First-principles data

Compound  Space group  Functional  Remark  Result
HfFe2Pd9  P-3m1  vdW-DF-cx  not the ground state  total magnetic moment 8.50 μB per formula unit
Al2CrO6  P42/mnm  r2SCAN  -  magnetic moment per formula unit 0.00 μB
Fe2Pt3Ni  P4/mmm  HSE06  -  net magnetic moment 8.88 μB/formula unit
AlB2-type MnB2  -  r2SCAN  in its own antiferromagnetic order  net magnetic moment 0.00 μB/formula unit
Ta3Mn8Ga  P3m1  r2SCAN  -  total magnetic moment per formula unit 0.00 μB
In7Si  R-3m  r2SCAN  -  total spin moment 0.00 μB/formula unit
ScGe2Cl6F  P-6m2  r2SCAN+rVV10  -  magnetic moment 0.00 μB per formula unit
Hf6C5  P-3m1  r2SCAN  -  net moment 0.00 μB per formula unit
Rb4BeP2  R-3m  r2SCAN+rVV10  -  total magnetic moment 0.00 μB per formula unit
Pd2CdIn2  P-3m1  r2SCAN  -  total spin moment 0.00 μB per formula unit
Cs2KYCl6  Fm-3m  r2SCAN+rVV10  -  magnetic moment per formula unit 0.00 μB
Zr3O3N2  Cmcm  r2SCAN  -  magnetic moment 0.00 μB/formula unit